DFT results

Task: estimate the DFT (r2SCAN) result for AgSbCl6 (R-3).
Answer: net moment per formula unit 0.00 μB

Q: What does r²SCAN+rVV10 give for CuCsI2 (C2/c)?
A: The net moment per formula unit is 0.00 μB.

Q: What does DFT (r2SCAN) give for BaSnS3 (Pnma)?
A: The net moment per formula unit is 0.00 μB.

Q: What does optPBE-vdW give for Al2FeCrMg2O8 (Imm2) (remark: not the ground state)?
A: The net moment per formula unit is 7.49 μB.

Q: What does DFT (r2SCAN) give for TiUB4 (P6/mmm) (remark: the magnetic order is undecided)?
A: The net moment per formula unit is 1.09 μB.

Q: What does r²SCAN+rVV10 give for Sc3ThAs4 (Cmmm)?
A: The net moment per formula unit is 0.00 μB.

Q: What does optB88-vdW give for HfNbMnCo (F-43m)?
A: The net moment per formula unit is 0.96 μB.

Task: estimate the vdW-DF2 result for Sc5Pb3 (P63/mcm).
Answer: net moment per formula unit 0.00 μB